crystal  space group  theory  result
CsKH6PbO6  R3  DFT (PBE)  volume of the unit cell (hexagonal axes) 572.9 Å³; number of atoms in the cell 45
NaSr4Ta3O12  Im-3m  r2SCAN meta-GGA  volume of the unit cell 536.1 Å³; number of formula units Z 2
SrCaMg4Cu4  P-1  HSE06 hybrid DFT  volume of the unit cell 227.8 Å³; number of formula units Z 1
NbMoW4CN5  Pm  DFT (PBEsol)  volume of the unit cell (12 atoms) 121.9 Å³